First-principles data

Y2MnGaC (P4/mmm) | DFT-r2SCAN | ε″ (interband, 0.5 eV) 9.9 | ε″ (interband, 0.75 eV) 15 | ε″ (interband, 1 eV) 28 | ε″ (interband, 1.25 eV) 24 | ε″ (interband, 1.5 eV) 18 | ε″ (interband, 2 eV) 18
Ca2InSn2 (P4/mbm) | DFT-r2SCAN | ε″ (interband, 0.5 eV) 38 | ε″ (interband, 0.75 eV) 37 | ε″ (interband, 1 eV) 34 | ε″ (interband, 1.25 eV) 31 | ε″ (interband, 1.5 eV) 21 | ε″ (interband, 2 eV) 18
Ca3Mg2Zn9 (Immm, #71) | DFT-r2SCAN | ε″ (interband, 0.5 eV) 78 | ε″ (interband, 0.75 eV) 61 | ε″ (interband, 1 eV) 45 | ε″ (interband, 1.25 eV) 35 | ε″ (interband, 1.5 eV) 37 | ε″ (interband, 2 eV) 20
SrYIn (P4/nmm, #129) | DFT-r2SCAN | ε″ (interband, 3 eV) 8.7 | ε″ (interband, 5 eV) 3.4
In3Se2S2 (C2/m) | r²SCAN+rVV10 | ε″ (interband, 3 eV) 4.2 | ε″ (interband, 5 eV) 9.0
La4IrSe2S (P2/m, #10) | r²SCAN+rVV10 | ε″ (interband, 3 eV) 8.5 | ε″ (interband, 5 eV) 7.2
VCrSi4 (C2/m, #12) | DFT-r2SCAN | ε″ (interband, 0.5 eV) 22 | ε″ (interband, 0.75 eV) 17 | ε″ (interband, 1 eV) 12 | ε″ (interband, 1.25 eV) 11 | ε″ (interband, 1.5 eV) 11 | ε″ (interband, 2 eV) 10
AgIn3Sn2S8 (R3m, #160) | DFT-r2SCAN | ε″ (interband, 0.5 eV) 0.00 | ε″ (interband, 0.75 eV) 0.08 | ε″ (interband, 1 eV) 6.1 | ε″ (interband, 1.25 eV) 6.5 | ε″ (interband, 1.5 eV) 1.3 | ε″ (interband, 2 eV) 2.6